We ran r2SCAN+rVV10 on the (101) surface of BiAuCl6 (P-1) (ending in Cl over Cl and 4 Cl, from the bulk band edges) and found that its CBM depth below vacuum is 6.3 eV.
We ran HSE06 on the (110) surface of Bi2MoO6 (Cmce) (ending in O over Bi, O and MoO2, from the bulk band edges) and found that its CBM depth below vacuum is 6.5 eV.